First-principles data

Sr2Au3Cd5 (Cmc21) was studied in r2SCAN, where its unit cell volume equals 968.0 Å³, its number of atoms in the cell equals 40 and its volume per atom equals 24.20 Å³. ScZn8Si7Sb16 (I-4) was studied in HSEsol, where its unit cell volume (64 atoms) equals 1746 Å³. Within PBEsol, Pb2Hg2S3Te (Amm2) is found to have a unit cell volume of 479.4 Å³ and a number of formula units Z of 2. Within r2SCAN, V4C3O (Cmmm) is found to have a unit cell volume of 144.2 Å³ and a number of formula units Z of 2. Within r2SCAN, ordered CdSe0.5Te0.5 (R3m) is found to have a unit cell volume (hexagonal axes) of 384.1 Å³ and a number of atoms in the cell of 12. yttrium orthoaluminate (R-3c) was studied in PBEsol, where its unit cell volume (hexagonal axes) equals 301.4 Å³, its number of formula units Z equals 6 and its volume per atom equals 10.05 Å³. Sc2Ge5 (Pmmn) was studied in r2SCAN, where its unit cell volume equals 257.7 Å³ and its number of atoms in the cell equals 14. Within PET-MAD-S 1.6 (machine-learned potential), InAl4GaN6 (Pm) is found to have a unit cell volume (12 atoms) of 136.6 Å³.